Calculated properties

Task: estimate the r²SCAN result for Sr₃Ga₂N₄ (Pnnm).
Answer: density ρ 5.27 g/cm³ and cohesive energy per atom 4.10 eV per atom
When Sr3Ga2N4 (orthorhombic) is measured, the density is 5.204 g/cm³ (calculated from X-ray cell).

Task: estimate the r²SCAN result for Ga₈O₁₁ (P2₁/m).
Answer: density ρ 5.92 g/cm³, cohesive energy per atom 4.83 eV per atom and Fermi-level density of states 0.01 per eV per atom

Q: What does r²SCAN give for TiNbC (Cmmm)?
A: The density ρ is 6.19 g/cm³, the cohesive energy per atom is 6.89 eV per atom and the Fermi-level density of states is 0.45 per eV per atom.

Task: estimate the r²SCAN result for ceria (CeO2) (Fm-3m).
Answer: density ρ 7.11 g/cm³ and cohesive energy per atom 6.94 eV per atom
Measurements on it find a density of 7.216 g/cm³ (X-ray diffraction).

Task: estimate the r²SCAN result for V₂SiO₄ (Fd3̄m).
Answer: density ρ 4.66 g/cm³, energy relative to the most stable decomposition products -16 meV/atom and cohesive energy per atom 6.25 eV per atom

Task: estimate the r²SCAN result for ScFe₄Si₂ (Pnnm) (treated as non-magnetic).
Answer: density ρ 6.30 g/cm³, cohesive energy per atom 4.71 eV per atom and Fermi-level density of states 1.45 per eV per atom

Q: What does LDA give for Al₃BO₆ (P2₁)?
A: The density ρ is 3.87 g/cm³.

Q: What does r²SCAN give for Ta₄MoSb₂ (I4/mmm)?
A: The density ρ is 13.63 g/cm³, the cohesive energy per atom is 6.04 eV per atom and the Fermi-level density of states is 0.61 per eV per atom.

Q: What does r²SCAN give for SrPbTe₂ (R3̄m)?
A: The density ρ is 6.25 g/cm³, the energy relative to the most stable decomposition products is 24 meV/atom and the cohesive energy per atom is 3.54 eV per atom.

Q: What does r²SCAN give for Ba₂Rh₉Cd₂In₆ (R3̄m)?
A: The density ρ is 9.46 g/cm³, the cohesive energy per atom is 4.07 eV per atom and the Fermi-level density of states is 0.51 per eV per atom.

Q: What does r2SCAN+rVV10 give for Li2PbF6 (R-3)?
A: The density ρ is 5.17 g/cm³, the energy relative to the most stable decomposition products is 106 meV/atom and the cohesive energy per atom is 3.86 eV per atom.

Q: What does r²SCAN give for La₂Ni₂I (P2/m) (treated as non-magnetic)?
A: The density ρ is 6.53 g/cm³, the cohesive energy per atom is 4.41 eV per atom and the Fermi-level density of states is 0.64 per eV per atom.

Task: estimate the r2SCAN+D4 result for HfTiSe₂S₄ (Pm).
Answer: density ρ 5.15 g/cm³ and energy relative to the most stable decomposition products 57 meV/atom

Task: estimate the r²SCAN result for Be₄ReN₅ (P2₁).
Answer: density ρ 5.50 g/cm³, energy relative to the most stable decomposition products 61 meV/atom and cohesive energy per atom 5.44 eV per atom

Q: What does r²SCAN give for Be₄B (P4/nmm)?
A: The density ρ is 1.98 g/cm³, the cohesive energy per atom is 4.29 eV per atom and the Fermi-level density of states is 0.087 per eV per atom.
As measured, it has a density of 1.94 g/cm³ (tetragonal, theoretical density).

Q: What does r²SCAN give for LiAsF₆ (R3̄)?
A: The density ρ is 3.53 g/cm³, the energy relative to the most stable decomposition products is -133 meV/atom and the cohesive energy per atom is 3.80 eV per atom.